Simulation summary

formula  space group  system  theory  remark  result
MgNa₆S₄  P6₃mc, No. 186  S vacancy (V_S), 2b site (1/3, 2/3, 0.06)  r2SCAN with HSE06 band edges  further charges may be stable  trap level E_t − E_v (+2/+1) 1.89 eV; trap depth E_c − E_t (+2/+1) 1.67 eV; trap level E_t − E_v (+1/0) 2.62 eV; trap depth E_c − E_t (+1/0) 0.94 eV
Ca5Ga6O14  Cmc21  N on O's site, site 8b at 0.13 0.12 0.38  r2SCAN with HSE06 band edges  further charges may be stable  trap level E_t − E_v (+3/+2) 0.84 eV; trap depth E_c − E_t (+3/+2) 4.07 eV; trap level E_t − E_v (+2/0) 1.65 eV; trap depth E_c − E_t (+2/0) 3.26 eV; trap level E_t − E_v (0/−1) 2.57 eV; trap depth E_c − E_t (0/−1) 2.34 eV
GeSi₇  P4̄3m, No. 215  As replacing Ge (As_Ge)  HSE06  -  trap level E_t − E_v (+1/0) 0.93 eV; trap depth E_c − E_t (+1/0) 0.03 eV
Si₄₂.₈₆N₅₇.₁₄ glass  -  Au replacing Si (Au_Si), averaged over sites  HSE06  this method failed its lab check in oxides; a learned potential made the glass  trap level E_t − E_v (0/−1) 0.96 eV; trap depth E_c − E_t (0/−1) 3.25 eV; trap level E_t − E_v (−1/−2) 2.26 eV; trap depth E_c − E_t (−1/−2) 1.95 eV; trap level E_t − E_v (−2/−3) 2.54 eV; trap depth E_c − E_t (−2/−3) 1.67 eV
CdZnSe2  P3m1  Li on Zn's site  DD-RSH-CAM  -  trap level E_t − E_v (0/−1) 0.11 eV; trap depth E_c − E_t (0/−1) 2.20 eV
SrSnO₃ (strontium stannate)  Imma, No. 74  Sr vacancy (V_Sr)  HSE06  further charges may be stable; The perfect crystal gains by a distortion that a defect or a carrier set off in another calculation, so it is probably unstable at 0 K, and these numbers are for the undistorted form  trap level E_t − E_v (+3/+2) 0.08 eV; trap depth E_c − E_t (+3/+2) 3.39 eV; trap level E_t − E_v (+2/−2) 0.88 eV; trap depth E_c − E_t (+2/−2) 2.59 eV
4H-silicon carbide  -  La replacing Si (La_Si), Wyck. 2a, frac. coords. 0 0 0  DD-RSH-CAM  -  trap level E_t − E_v (+2/+1) 0.44 eV; trap depth E_c − E_t (+2/+1) 2.92 eV; trap level E_t − E_v (+1/0) 0.71 eV; trap depth E_c − E_t (+1/0) 2.65 eV; trap level E_t − E_v (0/−1) 1.28 eV; trap depth E_c − E_t (0/−1) 2.07 eV
Be₂K₂Na₄O₅  P4₂/mnm, No. 136  N replacing O (N_O), on the 8j site with fractional coordinates 0.23, 0.23, 0.36  HSE06  -  trap level E_t − E_v (+1/0) 0.28 eV; trap depth E_c − E_t (+1/0) 3.87 eV; trap level E_t − E_v (0/−1) 3.19 eV; trap depth E_c − E_t (0/−1) 0.96 eV
CaF2  Fm-3m  O on F's site next to a vacancy of F  PBE0  -  trap level E_t − E_v (+1/0) 4.12 eV; trap level E_t − E_v (0/−1) 8.66 eV; trap level E_t − E_v (−1/−2) 9.61 eV
ferroelectric orthorhombic hafnium oxide  -  O-Zr pair (Oᵢ–Zr_Hf)  r2SCAN  -  trap level E_t − E_v (0/−2) 1.50 eV
ZnSeO3  Pnma  Cl on O's site, site 8d at 0.19 0.08 0.37  r2SCAN with HSE06 band edges  -  trap level E_t − E_v (+1/0) 3.02 eV; trap depth E_c − E_t (+1/0) 2.15 eV; trap level E_t − E_v (0/−1) 3.80 eV; trap depth E_c − E_t (0/−1) 1.37 eV
orthorhombic perovskite lead zirconate  Pbam, No. 55  Pb antisite on the Zr site (Pb_Zr)  DD-RSH-CAM  -  trap level E_t − E_v (0/−2) 2.47 eV; trap depth E_c − E_t (0/−2) 1.90 eV
SrAlF₅ (strontium aluminum fluoride)  P2₁/c, No. 14  O replacing F (O_F), reduced coordinates (0.37, 0.01, 0.78), position 4e  r2SCAN with HSE06 band edges  -  trap level E_t − E_v (+1/0) 1.76 eV; trap depth E_c − E_t (+1/0) 8.06 eV; trap level E_t − E_v (0/−1) 4.24 eV; trap depth E_c − E_t (0/−1) 5.58 eV
AgIn2PSe2  I-4m2  Sn on In's site  DD-RSH-CAM  -  trap level E_t − E_v (+1/0) 1.10 eV; trap depth E_c − E_t (+1/0) 0.01 eV
BiSe₃Y  P2₁/m, No. 11  N replacing Se (N_Se), reduced coordinates (0.98, 0.25, 0.66), position 2e  HSE06  -  trap level E_t − E_v (+1/−1) 0.29 eV; trap depth E_c − E_t (+1/−1) 1.63 eV
corundum (alumina)  -  Zn-Ti pair (Zn_Al–Ti_Al)  PBE0  -  trap level E_t − E_v (+2/+1) 0.51 eV; trap level E_t − E_v (+1/0) 0.89 eV; trap level E_t − E_v (0/−1) 5.00 eV; trap level E_t − E_v (−1/−2) 7.22 eV
GaN₄PZn₂  I4̄, No. 82  N antisite on the Ga site (N_Ga)  HSE06  -  trap level E_t − E_v (+2/+1) 0.49 eV; trap depth E_c − E_t (+2/+1) 3.39 eV; trap level E_t − E_v (+1/0) 0.98 eV; trap depth E_c − E_t (+1/0) 2.90 eV; trap level E_t − E_v (0/−1) 2.22 eV; trap depth E_c − E_t (0/−1) 1.66 eV
PrBO3  Pnma  B vacancy  r2SCAN with HSE06 band edges  4f levels left out  trap level E_t − E_v (+2/+1) 0.78 eV; trap depth E_c − E_t (+2/+1) 5.56 eV; trap level E_t − E_v (+1/−1) 2.28 eV; trap depth E_c − E_t (+1/−1) 4.06 eV; trap level E_t − E_v (−1/−2) 2.78 eV; trap depth E_c − E_t (−1/−2) 3.57 eV
BaY2Te4  Pnma  interstitial Te  HSE06  further charges may be stable  trap level E_t − E_v (0/−2) 1.31 eV; trap depth E_c − E_t (0/−2) 0.10 eV
BaGa2Si2O8  C2/c  Mg on Ga's site, site 8f at 0.13 0.43 0.89  r2SCAN with HSE06 band edges  further charges may be stable  trap level E_t − E_v (0/−1) 2.05 eV; trap depth E_c − E_t (0/−1) 3.95 eV
Ca3Al2Si3O12  Ia-3d  Li on Ca's site  DD-RSH-CAM  further charges may be stable  trap level E_t − E_v (0/−1) 2.55 eV; trap depth E_c − E_t (0/−1) 6.63 eV
Ca(OH)Cl (calcium hydroxychloride)  P6₃mc, No. 186  Li replacing Ca (Li_Ca)  HSE06  -  trap level E_t − E_v (+1/−1) 1.32 eV; trap depth E_c − E_t (+1/−1) 5.57 eV
N₂OZr₂  P1, No. 1  interstitial Zr (Zrᵢ)  HSE06  further charges may be stable  trap level E_t − E_v (+1/0) 2.59 eV; trap depth E_c − E_t (+1/0) 0.06 eV
As₈HfO₁₈  C2/c, No. 15  S replacing O (S_O), Wyckoff position 8f (0.2, 0.44, 0.56)  r2SCAN with HSE06 band edges  further charges may be stable  trap level E_t − E_v (+4/+3) 0.73 eV; trap depth E_c − E_t (+4/+3) 4.41 eV; trap level E_t − E_v (+3/+2) 0.92 eV; trap depth E_c − E_t (+3/+2) 4.23 eV; trap level E_t − E_v (+2/+1) 0.99 eV; trap depth E_c − E_t (+2/+1) 4.15 eV
m-zirconia  -  H-vacancy pair (Hᵢ–V_Zr)  HSE06  the host may rearrange around v_Zr–H_i(+1); the host may rearrange around v_Zr–H_i(0)  trap level E_t − E_v (+1/0) 1.47 eV; trap depth E_c − E_t (+1/0) 3.74 eV
GeO₅Sr₃  P4/ncc, No. 130  interstitial Ge (Geᵢ)  r2SCAN with HSE06 band edges  further charges may be stable  trap level E_t − E_v (−1/−2) 3.94 eV
lakargiite (calcium zirconate)  -  O vacancy (V_O), Wyckoff 4c, x = 0.46, y = 0.25, z = 0.61  r2SCAN with HSE06 band edges  further charges may be stable  trap level E_t − E_v (+2/+1) 3.69 eV; trap depth E_c − E_t (+2/+1) 1.95 eV; trap level E_t − E_v (+1/0) 4.61 eV; trap depth E_c − E_t (+1/0) 1.03 eV
sillenite-type Bi₁₂GeO₂₀  -  interstitial Bi (Biᵢ)  HSE06  further charges may be stable  trap level E_t − E_v (+3/+2) 2.92 eV; trap depth E_c − E_t (+3/+2) 0.71 eV
AgCuAl2Te4  I-4  Te vacancy  r2SCAN+rVV10 with HSE06 band edges  -  trap level E_t − E_v (+2/0) 0.11 eV; trap depth E_c − E_t (+2/0) 2.01 eV; trap level E_t − E_v (0/−1) 1.24 eV; trap depth E_c − E_t (0/−1) 0.88 eV; trap level E_t − E_v (−1/−2) 1.64 eV; trap depth E_c − E_t (−1/−2) 0.49 eV
Cu2HfTe2S  C2/m  F on Te's site, site 4i at 0.07 0 0.79  r2SCAN with HSE06 band edges  -  trap level E_t − E_v (+1/0) 0.38 eV; trap depth E_c − E_t (+1/0) 0.03 eV
AlGa₃O₆  R3̄, No. 148  Mg replacing Al (Mg_Al)  DD-RSH-CAM  -  trap level E_t − E_v (+1/0) 1.69 eV; trap depth E_c − E_t (+1/0) 5.07 eV; trap level E_t − E_v (0/−1) 1.88 eV; trap depth E_c − E_t (0/−1) 4.88 eV
α-quartz SiO2  P3221  Al on Si's site next to interstitial H  r2SCAN  -  trap level E_t − E_v (+1/0) -0.14 eV